Simulation summary

With DFT-HSE06, we obtain for ZrFe$_{2}$Al (Immm, #71) (remark: doubtful: the cells may be in different spin or electronic states, so their differences needn't come from the stated change) a unit cell volume of 125.2 Å³ and a number of atoms in the cell of 8. With DFT-HSE06, we obtain for sodium tetraselenoantimonate (I$\bar{4}$2m, #121) a unit cell volume of 532.3 Å³ and a number of formula units Z of 2. Calculations on Ti$_{2}$VC$_{2}$Si (P3m1, #156) with PET-MAD-S 1.6 (machine-learned potential) yield a unit cell volume of 138.2 Å³ and a number of formula units Z of 2. With DFT-r2SCAN, we obtain for Rb2TeCl4Br2 (I4/mmm) a unit cell volume of 577.5 Å³ and a number of atoms in the cell of 18. With DFT-HSE06, we obtain for La$_{3}$YAu$_{4}$Ge$_{4}$ (C2/m, #12) a unit cell volume (Z = 2) of 558.3 Å³. With MACE-MPA-0 (machine-learned potential), we obtain for Ba$_{3}$MgTa$_{2}$S$_{9}$ (P$\bar{3}$m1, #164) a unit cell volume (Z = 1) of 359.7 Å³ and a volume per atom of 23.98 Å³. Calculations on Sr$_{4}$CaCdO$_{6}$ (C2/m, #12) with DFT-PBEsol yield a unit cell volume (Z = 2) of 372.1 Å³. Calculations on Hf$_{3}$WFe$_{8}$ (P3m1, #156) with PET-OMat-S (machine-learned potential) yield a unit cell volume (12 atoms) of 161.1 Å³. With r2SCAN+rVV10, we obtain for Cu$_{4}$(SO$_{4}$)Te (P2$_{1}$/c, #14) a unit cell volume of 533.2 Å³ and a number of formula units Z of 4. With DFT-PBEsol, we obtain for MgCd3SSe3 (P3m1) a unit cell volume of 215.1 Å³ and a number of atoms in the cell of 8. With DFT-PBEsol, we obtain for CsKSb$_{2}$STe$_{2}$Se (P1, #1) a unit cell volume (8 atoms) of 301.0 Å³ and a volume per atom of 37.62 Å³. Calculations on niobium monoarsenide (Fm$\bar{3}$m, #225) with DFT-PBE yield a unit cell volume of 146.7 Å³ and a number of formula units Z of 4. With optB88-vdW, we obtain for SnSSe (P63mc) a unit cell volume of 144.0 Å³ and a number of atoms in the cell of 6. With MACE-MPA-0 (machine-learned potential), we obtain for V2WNb2 (R-3m) a unit cell volume (hexagonal axes, 15 atoms) of 239.0 Å³. With DFT-PBEsol, we obtain for AlSiGe$_{2}$C$_{3}$N (Pm, #6) a unit cell volume (8 atoms) of 89.86 Å³. Calculations on Na$_{2}$SrTh$_{2}$N$_{4}$ (R$\bar{3}$m, #166) with r2SCAN+rVV10 yield a unit cell volume (hexagonal axes) of 452.8 Å³ and a number of formula units Z of 3. Calculations on Sn$_{2}$Ge$_{2}$SSe$_{3}$ (Pm, #6) with rev-vdW-DF2 yield a unit cell volume of 199.3 Å³ and a number of formula units Z of 1. With MACE-MPA-0 (machine-learned potential), we obtain for La$_{2}$CoNbS$_{6}$ (P4/mmm, #123) a unit cell volume of 204.3 Å³, a number of formula units Z of 1 and a volume per atom of 20.43 Å³. Calculations on BaMnF4 (Cmc21) with r2SCAN+U yield a unit cell volume of 382.6 Å³, a number of atoms in the cell of 24 and a volume per atom of 15.94 Å³. With DFT-r2SCAN, we obtain for Cs$_{3}$Li$_{2}$F$_{6}$ (I4/mmm, #139) a unit cell volume of 410.5 Å³, a number of formula units Z of 2 and a volume per atom of 18.66 Å³. Calculations on KScCdF$_{6}$ (P312, #149) with r2SCANh yield a unit cell volume of 154.8 Å³ and a number of atoms in the cell of 9. Calculations on MoPtSi (F$\bar{4}$3m, #216) with DFT-r2SCAN yield a unit cell volume of 204.7 Å³ and a number of formula units Z of 4. With SevenNet-0+D3(BJ) (machine-learned potential), we obtain for ordered Hf$_{0.75}$Zr$_{0.25}$O$_{2}$ (Amm2, #38) a unit cell volume (24 atoms) of 267.0 Å³. With DFT-r2SCAN, we obtain for Mn$_{4}$Ni$_{15}$Ge (P4/mmm, #123) a unit cell volume (20 atoms) of 223.2 Å³.